Simulation summary

## orthorhombic NbTa2AsP2 [Amm2]
HSE06 results
volume of the conventional unit cell (12 atoms): 194.1 Å³